{"compound": "YRh₄Ge₂", "space_group": "P4₂/mnm", "method": "r2SCAN meta-GGA", "unit-cell volume [Å³]": 225.7, "number of atoms in the cell": 14}
{"compound": "δ′-LiAl₃", "method": "r2SCAN meta-GGA", "unit-cell volume [Å³]": 64.14, "number of formula units Z": 1}
{"compound": "GaAl2Sb3", "space_group": "I-4m2", "method": "DFT (PBE)", "unit-cell volume [Å³]": 360.8, "number of formula units Z": 2}
{"compound": "Sc2MnNiGa4", "space_group": "Amm2", "method": "r2SCAN meta-GGA", "unit-cell volume (Z = 2) [Å³]": 257.3, "volume per atom [Å³]": 16.08}